First-principles data

## cubic O$_8$Si$_3$Zn$_2$ (space group P4$_3$32)
G₀W₀@r²SCAN, with spin-orbit coupling where it matters, at 300 K results
G0W0 hole density-of-states effective mass: 9.56 mₑ